First-principles data

r2SCAN meta-GGA run on monoclinic Cu₂Te₃Ti (space group C2/m) finished: visible light transmission (VLT) at 200 nm film thickness = 0.00 %, −Re(ε)/Im(ε) at a wavelength of 555 nm = 0.00, spectral reflectance at 555 nm = 41 %, ΔR between polarizations at 555 nm = 3 points
r²SCAN+D4 run on fluorite CaF₂, (311) face, t_film = 21.2 Å finished: surface energy γ = 1.18 J m⁻² [observed: CaF2 (fluorite, Fm-3m): surface energy = 0.45 J/m² (controlled cleavage)]
r²SCAN+rVV10 run on RbI(100)/AlInN₂(010) [wurtzite (10-10)] interface finished: interfacial work of separation = 0.80 J m⁻², minimum atom–atom distance between film and substrate = 2.85 Å, interfacial dipole = -1.31 eV
r2SCAN meta-GGA run on orthorhombic Al₅Cu₆Zn (space group Immm) finished: worst-axis resistivity scaling figure of merit ρ_0 × λ = 13.6 ×10⁻¹⁶ Ω m²